trigonal Cu2GeSe3 (P31m)
functional: DFT (r2SCAN)
conventional cell volume (12 atoms): 261.7 Å³

cubic Co20Al3C6 (Fm-3m)
functional: DFT (PBE)
volume of the unit cell (Z = 4): 1103 Å³

triclinic NaAg15Al16Se8S24 (P1)
functional: r²SCANh
conventional cell volume: 1413 Å³
number of formula units Z: 1

hexagonal Sr3Pd (P6_322)
functional: DFT (r2SCAN)
cell volume V: 346.5 Å³
number of formula units Z: 2

hexagonal Pt5Cu (P-6m2)
functional: EAM (force field)
volume of the unit cell (6 atoms): 86.48 Å³

Ba3SiSe (P3m1)
functional: DFT (r2SCAN)
conventional cell volume: 196.2 Å³
number of formula units Z: 1

AlB3N4 (P-43m)
functional: DFT (r2SCAN)
cell volume V (Z = 1): 55.86 Å³

tetragonal DyCu2Ga2 (I4/mmm)
functional: DFT (PBEsol)
unit cell volume (10 atoms): 167.5 Å³

orthorhombic Rb2Se3 (Cmc2_1)
functional: optB86b-vdW
volume of the conventional unit cell: 653.0 Å³
number of atoms in the cell: 20

tetragonal Hf6Ga2C (P4/mmm)
functional: DFT (PBEsol)
unit-cell volume: 163.5 Å³
number of atoms in the cell: 9

WSTe (P63mc)
functional: PBE+D3(BJ)
unit-cell volume (Z = 2): 122.4 Å³
volume per atom: 20.41 Å³

trigonal W2TiSi2C5 (P3m1)
functional: optB88-vdW
volume of the conventional unit cell: 120.9 Å³
number of formula units Z: 1

tetragonal Cs2CuMnCl6 (I4/mmm)
functional: DFT (r2SCAN)
unit cell volume: 516.6 Å³
number of atoms in the cell: 20

orthorhombic Pb4CdTe5 (Immm)
functional: PET-OMat-S (machine-learned potential)
unit cell volume (Z = 2): 682.8 Å³

TbInSiO5 (Imma)
functional: DFT (r2SCAN)
unit cell volume: 446.7 Å³
number of formula units Z: 4

monoclinic K2Ti4O9 (C2/m)
functional: r²SCAN+rVV10
unit-cell volume: 784.8 Å³
number of formula units Z: 4

hexagonal Ti6SeO5 (P-62m)
functional: GFN1-xTB (tight binding)
unit-cell volume (12 atoms): 138.8 Å³

orthorhombic ZnSbInS4 (Imma)
functional: DFT (PBEsol)
unit cell volume (Z = 4): 621.0 Å³

CsCl-type LaCd
functional: SevenNet-0 (machine-learned potential)
cell volume (2 atoms): 61.22 Å³

NaGaGeSe4 (I-4)
functional: DFT (r2SCAN)
unit cell volume: 391.6 Å³
number of formula units Z: 2

monoclinic CaPbInCl5 (C2/c)
functional: r²SCAN+rVV10
volume of the unit cell (32 atoms): 1026 Å³

TaIr (P4/mmm)
functional: DFT (r2SCAN)
volume of the unit cell (2 atoms): 31.66 Å³

Zr2Ti2Ag (Cmmm)
functional: DFT (r2SCAN)
unit cell volume (20 atoms): 391.5 Å³

rhombohedral La2Ru (R-3m)
functional: r²SCAN+rVV10
cell volume V (hexagonal axes): 269.5 Å³
number of atoms in the cell: 9
volume per atom: 29.94 Å³

monoclinic ZnCdHg6Te8 (Pm)
functional: PET-MAD-S 1.6 (machine-learned potential)
unit-cell volume: 552.5 Å³
number of formula units Z: 1

monoclinic AgInSn (Cm)
functional: DFT (PBEsol)
unit cell volume: 437.4 Å³
number of atoms in the cell: 18
volume per atom: 24.30 Å³

C14 ScFe2
functional: DFT (r2SCAN)
cell volume V (12 atoms): 175.3 Å³

Tl3Ac3US8 (R-3m)
functional: r²SCAN+rVV10
cell volume V (hexagonal axes): 1436 Å³
number of formula units Z: 3

NaLaZr2O6 (Amm2)
functional: SevenNet-0 (machine-learned potential)
cell volume (Z = 2): 292.3 Å³

VFeSb (F-43m)
functional: DFT (PBEsol)
volume of the unit cell: 187.4 Å³
number of atoms in the cell: 12

monoclinic Be2VO3F3 (C2)
functional: DFT (LDA)
cell volume: 444.2 Å³
number of atoms in the cell: 36

trigonal EuMg2Sb2 (P-3m1)
functional: r²SCAN+D4
unit cell volume: 145.9 Å³
number of formula units Z: 1